Computed values

According to r2SCAN+rVV10 shifted to the HSE06 gap, K<sub>2</sub>RhBr<sub>5</sub> (space group Cmcm) has a calculated E<sub>onset</sub> − E<sub>g</sub> of 0.31 eV, a lowest photon energy with direct absorption coefficient α<sub>dir</sub> ≥ 10 μm⁻¹ of 2.37 eV, an optical absorption coefficient for vertical transitions at a wavelength of 589 nm of 0.48 per μm and a limiting efficiency of a 0.5-micrometre-thick solar cell based on the direct absorption spectrum of 16.7 %.

At the r2SCAN+rVV10 shifted to the HSE06 gap level, TlPdScCl6 (space group P312) shows a calculated E<sub>onset</sub> − E<sub>g</sub> of 0.10 eV, a lowest photon energy with direct absorption coefficient α<sub>dir</sub> ≥ 10 μm⁻¹ of 3.31 eV, an optical absorption coefficient for vertical transitions at a wavelength of 589 nm of 0.00 per μm and a limiting efficiency of a 0.5-micrometre-thick solar cell based on the direct absorption spectrum of 8.4 %.

According to r2SCAN shifted to the HSE06 gap, Na<sub>4</sub>Sr<sub>2</sub>SiP<sub>4</sub> (space group Cc) has a calculated E<sub>onset</sub> − E<sub>g</sub> of 0.21 eV, a lowest photon energy with direct absorption coefficient α<sub>dir</sub> ≥ 10 μm⁻¹ of 2.84 eV, an optical absorption coefficient for vertical transitions at a wavelength of 589 nm of 3.2 per μm and a limiting efficiency of a 0.5-micrometre-thick solar cell based on the direct absorption spectrum of 24.0 %.

At the r2SCAN shifted to the HSE06 gap level, Li<sub>3</sub>Sc<sub>3</sub>RhO<sub>8</sub> (space group R-3m) shows a calculated E<sub>onset</sub> − E<sub>g</sub> of 0.08 eV, a lowest photon energy with direct absorption coefficient α<sub>dir</sub> ≥ 10 μm⁻¹ of 1.95 eV and a limiting efficiency of a 0.5-micrometre-thick solar cell based on the direct absorption spectrum of 19.2 %.

According to r2SCAN+U shifted to the HSE06 gap, In2CrF8 (space group C2/m) has a calculated E<sub>onset</sub> − E<sub>g</sub> of 0.79 eV, a lowest photon energy with direct absorption coefficient α<sub>dir</sub> ≥ 10 μm⁻¹ of 7.52 eV, an optical absorption coefficient for vertical transitions at a wavelength of 589 nm of 0.26 per μm and a limiting efficiency of a 0.5-micrometre-thick solar cell based on the direct absorption spectrum of 10.3 %.

According to r2SCAN+U shifted to the HSE06 gap, Ca<sub>4</sub>MnFe<sub>3</sub>Si<sub>10</sub>O<sub>30</sub> (space group P1) has a calculated E<sub>onset</sub> − E<sub>g</sub> of 0.59 eV, a lowest photon energy with direct absorption coefficient α<sub>dir</sub> ≥ 10 μm⁻¹ of 5.09 eV, an optical absorption coefficient for vertical transitions at a wavelength of 589 nm of 0.00 per μm and a limiting efficiency of a 0.5-micrometre-thick solar cell based on the direct absorption spectrum of 4.7 %.

According to r2SCAN+rVV10 shifted to the HSE06 gap, CsK<sub>2</sub>IrO<sub>2</sub> (space group Pnnm) has a calculated E<sub>onset</sub> − E<sub>g</sub> of 0.00 eV, a lowest photon energy with direct absorption coefficient α<sub>dir</sub> ≥ 10 μm⁻¹ of 3.32 eV, an optical absorption coefficient for vertical transitions at a wavelength of 589 nm of 0.00 per μm and a limiting efficiency of a 0.5-micrometre-thick solar cell based on the direct absorption spectrum of 8.4 %.

At the r2SCAN+rVV10 shifted to the HSE06 gap level, Zn<sub>2</sub>MnTe<sub>3</sub> (space group P3m1) shows a calculated E<sub>onset</sub> − E<sub>g</sub> of 0.14 eV, a lowest photon energy with direct absorption coefficient α<sub>dir</sub> ≥ 10 μm⁻¹ of 3.03 eV, an optical absorption coefficient for vertical transitions at a wavelength of 589 nm of 0.00 per μm and a limiting efficiency of a 0.5-micrometre-thick solar cell based on the direct absorption spectrum of 12.8 %.

According to r2SCAN+rVV10 shifted to the HSE06 gap, Nb<sub>3</sub>IBr<sub>7</sub> (space group P3m1) has a calculated E<sub>onset</sub> − E<sub>g</sub> of 0.08 eV, a lowest photon energy with direct absorption coefficient α<sub>dir</sub> ≥ 10 μm⁻¹ of 1.23 eV, an optical absorption coefficient for vertical transitions at a wavelength of 589 nm of 4.4 per μm and a limiting efficiency of a 0.5-micrometre-thick solar cell based on the direct absorption spectrum of 26.7 %.

According to r2SCAN shifted to the HSE06 gap, ZnRhF<sub>6</sub> (space group R-3) has a calculated E<sub>onset</sub> − E<sub>g</sub> of 0.04 eV, a lowest photon energy with direct absorption coefficient α<sub>dir</sub> ≥ 10 μm⁻¹ of 2.33 eV, an optical absorption coefficient for vertical transitions at a wavelength of 589 nm of 0.00 per μm and a limiting efficiency of a 0.5-micrometre-thick solar cell based on the direct absorption spectrum of 10.2 %.

At the r2SCAN+rVV10 shifted to the HSE06 gap level, Ta<sub>3</sub>TeI<sub>4</sub>Br<sub>3</sub> (space group P3m1) shows a calculated E<sub>onset</sub> − E<sub>g</sub> of 0.00 eV, a lowest photon energy with direct absorption coefficient α<sub>dir</sub> ≥ 10 μm⁻¹ of 1.82 eV, an optical absorption coefficient for vertical transitions at a wavelength of 589 nm of 0.89 per μm and a limiting efficiency of a 0.5-micrometre-thick solar cell based on the direct absorption spectrum of 31.3 %.

At the r2SCAN+rVV10 shifted to the HSE06 gap level, C24H30B2N2O2 (space group P-1) shows a calculated E<sub>onset</sub> − E<sub>g</sub> of 0.00 eV, a lowest photon energy with direct absorption coefficient α<sub>dir</sub> ≥ 10 μm⁻¹ of 2.44 eV, an optical absorption coefficient for vertical transitions at a wavelength of 589 nm of 0.00 per μm and a limiting efficiency of a 0.5-micrometre-thick solar cell based on the direct absorption spectrum of 8.7 %.

At the r2SCAN+rVV10 shifted to the HSE06 gap level, K<sub>5</sub>AgSb<sub>2</sub> (space group R-3m) shows a calculated E<sub>onset</sub> − E<sub>g</sub> of 0.46 eV, a lowest photon energy with direct absorption coefficient α<sub>dir</sub> ≥ 10 μm⁻¹ of 2.17 eV, an optical absorption coefficient for vertical transitions at a wavelength of 589 nm of 4.8 per μm and a limiting efficiency of a 0.5-micrometre-thick solar cell based on the direct absorption spectrum of 19.4 %.

At the r2SCAN shifted to the HSE06 gap level, Pd<sub>2</sub>OF<sub>2</sub> (space group P1) shows a calculated E<sub>onset</sub> − E<sub>g</sub> of 0.23 eV, a lowest photon energy with direct absorption coefficient α<sub>dir</sub> ≥ 10 μm⁻¹ of 1.65 eV, an optical absorption coefficient for vertical transitions at a wavelength of 589 nm of 21 per μm and a limiting efficiency of a 0.5-micrometre-thick solar cell based on the direct absorption spectrum of 25.8 %.

At the r2SCAN+rVV10 shifted to the HSE06 gap level, LiAuI<sub>4</sub> (space group P2<sub>1</sub>/c) shows a calculated E<sub>onset</sub> − E<sub>g</sub> of 0.18 eV, a lowest photon energy with direct absorption coefficient α<sub>dir</sub> ≥ 10 μm⁻¹ of 1.76 eV, an optical absorption coefficient for vertical transitions at a wavelength of 589 nm of 38 per μm and a limiting efficiency of a 0.5-micrometre-thick solar cell based on the direct absorption spectrum of 27.5 %.

At the r2SCAN shifted to the HSE06 gap level, Eu(SeO<sub>3</sub>)Cl (space group Pnma) shows a calculated E<sub>onset</sub> − E<sub>g</sub> of 0.01 eV, a lowest photon energy with direct absorption coefficient α<sub>dir</sub> ≥ 10 μm⁻¹ of 2.75 eV, an optical absorption coefficient for vertical transitions at a wavelength of 589 nm of 0.00 per μm and a limiting efficiency of a 0.5-micrometre-thick solar cell based on the direct absorption spectrum of 8.3 %.

According to r2SCAN shifted to the HSE06 gap with spin–orbit coupling, Bi<sub>3</sub>SbTe<sub>6</sub> (space group P2<sub>1</sub>/m) has a calculated E<sub>onset</sub> − E<sub>g</sub> of 0.04 eV, a lowest photon energy with direct absorption coefficient α<sub>dir</sub> ≥ 10 μm⁻¹ of 0.93 eV, an optical absorption coefficient for vertical transitions at a wavelength of 589 nm of 70 per μm and a limiting efficiency of a 0.5-micrometre-thick solar cell based on the direct absorption spectrum of 16.9 %.

At the r2SCAN shifted to the HSE06 gap level, YMn2S4 (space group P-1) shows a calculated E<sub>onset</sub> − E<sub>g</sub> of 0.28 eV, a lowest photon energy with direct absorption coefficient α<sub>dir</sub> ≥ 10 μm⁻¹ of 1.75 eV, an optical absorption coefficient for vertical transitions at a wavelength of 589 nm of 14 per μm and a limiting efficiency of a 0.5-micrometre-thick solar cell based on the direct absorption spectrum of 24.9 %.

At the r2SCAN+U shifted to the HSE06 gap level, MgFeTiO4 (space group P4122) shows a calculated E<sub>onset</sub> − E<sub>g</sub> of 0.04 eV, a lowest photon energy with direct absorption coefficient α<sub>dir</sub> ≥ 10 μm⁻¹ of 2.71 eV, an optical absorption coefficient for vertical transitions at a wavelength of 589 nm of 0.00 per μm and a limiting efficiency of a 0.5-micrometre-thick solar cell based on the direct absorption spectrum of 10.6 %.

According to r2SCAN shifted to the HSE06 gap, AcGeRuO<sub>6</sub> (space group P-31c) has a calculated E<sub>onset</sub> − E<sub>g</sub> of 0.16 eV, a lowest photon energy with direct absorption coefficient α<sub>dir</sub> ≥ 10 μm⁻¹ of 3.21 eV, an optical absorption coefficient for vertical transitions at a wavelength of 589 nm of 0.00 per μm and a limiting efficiency of a 0.5-micrometre-thick solar cell based on the direct absorption spectrum of 8.3 %.

At the r2SCAN shifted to the HSE06 gap level, K<sub>2</sub>SrOsO<sub>5</sub> (space group Immm) shows a calculated E<sub>onset</sub> − E<sub>g</sub> of 0.32 eV, a lowest photon energy with direct absorption coefficient α<sub>dir</sub> ≥ 10 μm⁻¹ of 2.31 eV, an optical absorption coefficient for vertical transitions at a wavelength of 589 nm of 0.00 per μm and a limiting efficiency of a 0.5-micrometre-thick solar cell based on the direct absorption spectrum of 16.5 %.

According to r2SCAN shifted to the HSE06 gap with spin–orbit coupling, Li5BiS4 (space group Immm) has a calculated E<sub>onset</sub> − E<sub>g</sub> of 0.34 eV, a lowest photon energy with direct absorption coefficient α<sub>dir</sub> ≥ 10 μm⁻¹ of 2.96 eV, an optical absorption coefficient for vertical transitions at a wavelength of 589 nm of 0.00 per μm and a limiting efficiency of a 0.5-micrometre-thick solar cell based on the direct absorption spectrum of 15.1 %.

At the r2SCAN shifted to the HSE06 gap with spin–orbit coupling level, K<sub>2</sub>Na<sub>4</sub>BiSb (space group P-6m2) shows a calculated E<sub>onset</sub> − E<sub>g</sub> of 0.16 eV, a lowest photon energy with direct absorption coefficient α<sub>dir</sub> ≥ 10 μm⁻¹ of 1.58 eV, an optical absorption coefficient for vertical transitions at a wavelength of 589 nm of 27 per μm and a limiting efficiency of a 0.5-micrometre-thick solar cell based on the direct absorption spectrum of 0.6 %.

According to r2SCAN+rVV10 shifted to the HSE06 gap, Ag2CuPdBr6 (space group P1) has a calculated E<sub>onset</sub> − E<sub>g</sub> of 0.03 eV, a lowest photon energy with direct absorption coefficient α<sub>dir</sub> ≥ 10 μm⁻¹ of 1.52 eV, an optical absorption coefficient for vertical transitions at a wavelength of 589 nm of 10 per μm and a limiting efficiency of a 0.5-micrometre-thick solar cell based on the direct absorption spectrum of 31.8 %.

According to r2SCAN+rVV10 shifted to the HSE06 gap, Ba<sub>11</sub>InAs<sub>9</sub> (space group Iba2) has a calculated E<sub>onset</sub> − E<sub>g</sub> of 0.12 eV, a lowest photon energy with direct absorption coefficient α<sub>dir</sub> ≥ 10 μm⁻¹ of 1.87 eV, an optical absorption coefficient for vertical transitions at a wavelength of 589 nm of 20 per μm and a limiting efficiency of a 0.5-micrometre-thick solar cell based on the direct absorption spectrum of 28.0 %.

At the r2SCAN+rVV10 shifted to the HSE06 gap level, LaSiTe<sub>3</sub> (space group P2<sub>1</sub>/c) shows a calculated E<sub>onset</sub> − E<sub>g</sub> of 0.22 eV, a lowest photon energy with direct absorption coefficient α<sub>dir</sub> ≥ 10 μm⁻¹ of 2.52 eV, an optical absorption coefficient for vertical transitions at a wavelength of 589 nm of 0.00 per μm and a limiting efficiency of a 0.5-micrometre-thick solar cell based on the direct absorption spectrum of 15.3 %.

At the r2SCAN shifted to the HSE06 gap with spin–orbit coupling level, Sb<sub>2</sub>TeSe<sub>2</sub> (space group Pnma) shows a calculated E<sub>onset</sub> − E<sub>g</sub> of 0.17 eV, a lowest photon energy with direct absorption coefficient α<sub>dir</sub> ≥ 10 μm⁻¹ of 0.70 eV, an optical absorption coefficient for vertical transitions at a wavelength of 589 nm of 49 per μm and a limiting efficiency of a 0.5-micrometre-thick solar cell based on the direct absorption spectrum of 7.1 %.

At the r2SCAN+U shifted to the HSE06 gap level, V<sub>4</sub>O<sub>3</sub>F<sub>9</sub> (space group C2) shows a calculated E<sub>onset</sub> − E<sub>g</sub> of 0.03 eV, a lowest photon energy with direct absorption coefficient α<sub>dir</sub> ≥ 10 μm⁻¹ of 2.04 eV and a limiting efficiency of a 0.5-micrometre-thick solar cell based on the direct absorption spectrum of 14.7 %.

At the r2SCAN+rVV10 shifted to the HSE06 gap level, Tl2PbHgCl4 (space group C2/m) shows a calculated E<sub>onset</sub> − E<sub>g</sub> of 0.86 eV, a lowest photon energy with direct absorption coefficient α<sub>dir</sub> ≥ 10 μm⁻¹ of 3.48 eV, an optical absorption coefficient for vertical transitions at a wavelength of 589 nm of 0.00 per μm and a limiting efficiency of a 0.5-micrometre-thick solar cell based on the direct absorption spectrum of 2.4 %.

At the r2SCAN+U shifted to the HSE06 gap level, BaFeCr<sub>2</sub>O<sub>8</sub> (space group C2/m) shows a calculated E<sub>onset</sub> − E<sub>g</sub> of 0.20 eV, a lowest photon energy with direct absorption coefficient α<sub>dir</sub> ≥ 10 μm⁻¹ of 1.37 eV, an optical absorption coefficient for vertical transitions at a wavelength of 589 nm of 0.00 per μm and a limiting efficiency of a 0.5-micrometre-thick solar cell based on the direct absorption spectrum of 19.6 %.

At the r2SCAN+rVV10 shifted to the HSE06 gap level, GeVSe<sub>3</sub> (space group P-1) shows a calculated E<sub>onset</sub> − E<sub>g</sub> of 0.00 eV, a lowest photon energy with direct absorption coefficient α<sub>dir</sub> ≥ 10 μm⁻¹ of 1.99 eV, an optical absorption coefficient for vertical transitions at a wavelength of 589 nm of 21 per μm and a limiting efficiency of a 0.5-micrometre-thick solar cell based on the direct absorption spectrum of 27.0 %.

At the r2SCAN shifted to the HSE06 gap level, Ba<sub>4</sub>SrSn<sub>5</sub>O<sub>15</sub> (space group R-3m) shows a calculated E<sub>onset</sub> − E<sub>g</sub> of 0.56 eV, a lowest photon energy with direct absorption coefficient α<sub>dir</sub> ≥ 10 μm⁻¹ of 5.46 eV, an optical absorption coefficient for vertical transitions at a wavelength of 589 nm of 0.00 per μm and a limiting efficiency of a 0.5-micrometre-thick solar cell based on the direct absorption spectrum of 2.4 %.